r²SCAN+D3(BJ)-ATM gives TiSi3C4 (No. 25) (biaxially strained by +0.5% in the (001) plane) (remark: without LO-TO splitting) an ω_max(Γ) of 849 cm-1. hybrid DFT (HSE06) predicts that MgCdCr4O8 (No. 216) has a calculated direct band gap of 4.34 eV. r²SCAN+SOC gives conduction electrons in Ba2YInTe5 (No. 36) (remark: The undoped crystal's own electrons and holes change the coefficient by 10 μV/K or more up to 10¹⁸ per cm³ at 900 K, and the second set's often at heavier doping and lower temperature too. Those values hang on the gap, and on giving electrons and holes the same relaxation time. r2SCAN usually makes a gap too narrow. HSE06 gives these bands a gap of 1.14 eV) a thermoelectric power at 900 K and a carrier density of 1e+18 cm⁻³ of -491 μV/K, a thermoelectric power at 900 K and a carrier density of 1e+19 cm⁻³ of -332 μV/K and a thermoelectric power at 900 K and a carrier density of 1e+20 cm⁻³ of -153 μV/K. DFT (r2SCAN) predicts that La2Ag3In (No. 69) has an Ag–Ag nearest-neighbor distance of 2.82 Å, a nearest-neighbour bond length d(Ag–In) of 2.83 Å and a nearest-neighbour bond length d(La–Ag) of 3.32 Å. DFT (r2SCAN) predicts that PdZn2 (No. 63) has a width of the hyperbolic frequency range of 0.00 eV and an average imaginary part of the interband relative permittivity (800–2500 nm) of 30. hybrid DFT (HSE06) gives migration of the platinum interstitial in CdTe (q = 0) an Em (3D) of 0.53 eV. r²SCAN+rVV10 predicts that Se2S (No. 1) has an electron occupation of the 4p subshell per selenium atom of 4.0, a barycentre of the filled part of the Se 4p band referenced to the valence band edge Ev of -3.10 eV, an electron occupation of the 3p subshell per sulfur atom of 4.2 and a barycentre of the filled part of the S 3p band referenced to the valence band edge Ev of -3.47 eV. DFT (r2SCAN) predicts that La2WO6 (No. 14) has a nearest-neighbour bond length d(W–O) of 1.91 Å and a nearest-neighbour bond length d(La–O) of 2.39 Å. DFT (r2SCAN) gives Sc2Mn4Si5 (No. 72) a volume of 13.9 Å³ per atom. r²SCAN shifted to the HSE06 gap gives KPaO2S (No. 99) a long-wavelength index of refraction of 2.10, an ε_inf of 4.42, a n at 589 nm of 2.19, a static electronic birefringence of 0.255, a birefringence at a wavelength of 589 nm of 0.325 and an Abbe number Vd of 17. r²SCAN+SOC predicts that C10H9Cl2HgN3 (No. 2) has a spin-splitting energy ΔE (VB) of 0.00 meV, a coefficient α of the SOC-induced valence-band spin splitting of 0.00 eV Å, an energy separation of the spin-split conduction bands of 0.00 meV and a k-linear conduction-band spin-splitting coefficient of 0.00 eV Å. r²SCAN+rVV10 with HSE06 band edges gives cadmium on the magnesium site in MgCdTe2 (No. 26) (defect formation energy minimized over growth conditions) a defect formation energy E^f for a mid-gap Fermi level of 0.01 eV. hybrid DFT (HSE06) predicts that copper at an interstitial site in O60Sr20Ti20 glass (averaged over sites) (remark: this method failed its lab check; a learned potential made the glass) has an effective Hubbard U in charge state +2 of 1.44 eV. r²SCAN+rVV10 predicts that Rb2CaCd2S4 (No. 12) has a mean Rb Bader volume of 28.0 Å³, a mean Ca Bader volume of 13.6 Å³, a mean Cd Bader volume of 19.1 Å³ and a mean S Bader volume of 33.3 Å³. r²SCAN+rVV10 predicts that CsHgAsS3 (No. 14) (at T = 300 K) has a cubic-to-harmonic force ratio in percent at classical thermal displacements of 22, a 4ph percentage of the scattering rate of heat-carrying modes of 16 and a 100 × κC/(κP + κC) of 24. DFT (r2SCAN) gives Sr6Ir5O15 (No. 155) a net magnetic moment μ of 0.04 μ_B/atom. r²SCAN+rVV10 with dielectric-dependent hybrid r²SCAN band edges predicts that AgInS2(103)/CuGaTe2(103) (remark: not checked against measurements) has a VBM of AgInS2 relative to CuGaTe2 of -1.24 eV and a CBM of AgInS2 relative to CuGaTe2 of -0.62 eV. DFT (r2SCAN) gives Sc3Zn2Ga (No. 123) an average imaginary part of the interband relative permittivity (800–2500 nm) of 15. r²SCAN+rVV10 predicts that TiAl3(112) grown on AlGaN2(100) [wurtzite (11-20)] has a minimum atom–atom distance between film and substrate of 1.94 Å and a dipole-induced potential shift at the interface of -0.00913 eV. DFT (r2SCAN) gives a ruthenium-for-titanium substitution in Ruddlesden-Popper Sr2TiO4 (No. 139) (1 of 5 replaced) a total magnetization of the cell of 2 Bohr magnetons and a maximum local spin moment of 1.438 Bohr magnetons. DFT (LDA) gives Cu2CaGeS2Te2 (No. 42) a calculated energy gap of 1.00 eV. DFT (r2SCAN) predicts that Co4Ni4Pt (No. 139) has a Fermi-level DOS including spin-orbit effects of 0.80 per eV per atom and an atomisation energy per atom including spin-orbit effects of 4.70 eV per atom. DFT (PBEsol) predicts that Sn4GeTe5 (No. 79) (biaxially strained by +3% in the (001) plane) has a mh* (harmonic average over directions) of 0.149 m0, an energy difference ΔE with respect to the unstrained lattice of 20.51 meV per atom and an average in-plane stress (σxx + σyy)/2 (tensile > 0) of 3.463 GPa. r²SCAN+SOC predicts that KY2CuS4 (No. 63) (remark: The undoped crystal's own electrons and holes change the coefficient by 10 μV/K or more up to 10¹⁸ per cm³ at 900 K, and the second set's often at heavier doping and lower temperature too. Those values hang on the gap, and on giving electrons and holes the same relaxation time. r2SCAN usually makes a gap too narrow) has a 600 K thermoelectric power (TEP) without doping of -393 μV/K and a 900 K thermoelectric power (TEP) without doping of -355 μV/K. r²SCAN+rVV10 predicts that La6Au2NS (No. 14) has a total ms (with SOC) of 0.70 μB per formula unit. DFT (r2SCAN) gives chalcopyrite BeSiAs2 (I-42d) a lattice thermal conductivity along the most conductive direction at 300 K (BTE, r2SCAN) of 124.89 W/m-K. r²SCAN+U+rVV10 predicts that HgMnSbI6 (No. 149) has a Fermi-level DOS including spin-orbit effects of 0.28 per eV per atom. DFT (PBEsol) gives M'-LuTaO4 (No. 13) (biaxially strained by +1.5% in the (010) plane) an electron effective mass of 1.90 m0. r²SCAN+rVV10 gives Tl3SbS4 (No. 2) a second-order elastic constant C11 of 45.6 GPa, a second-order elastic constant C12 of 15.4 GPa, a second-order elastic constant C13 of 12.2 GPa, a second-order elastic constant C22 of 41.7 GPa, a second-order elastic constant C23 of 13.6 GPa and a second-order elastic constant C33 of 37.2 GPa. r²SCAN+rVV10 shifted to the HSE06 gap gives Pr2USe5 (No. 62) a n (E ∥ a, λ = 589 nm) of 3.08, a refractive index along the b axis at 589 nm of 3.53 and a real part of the refractive index for E ∥ c at 589 nm of 3.17. r²SCAN+rVV10 gives C15H12N4OS (No. 2) a G-modulus of 5.8 GPa, a Young's modulus of 15.3 GPa, a Poisson's ratio of 0.32, a D_calc of 1.59 g/cm3, a bulk modulus of 13.8 GPa and a Ranganathan–Ostoja-Starzewski anisotropy index of 6.7. r²SCAN+rVV10 predicts that Cs4CuAgAs2 (C2/m) has an n-type DOS effective mass of 0.67 m0, an electron effective density of states (Nc) at 300 K of 1.4e+19 cm⁻³, an energy of the next conduction band above the lowest one of 0.87 eV, an effective mass of holes of 1.7 m0, a mdh* of 1.6 m0 and a valence-band effective DOS at 300 K of 5.3e+19 cm⁻³.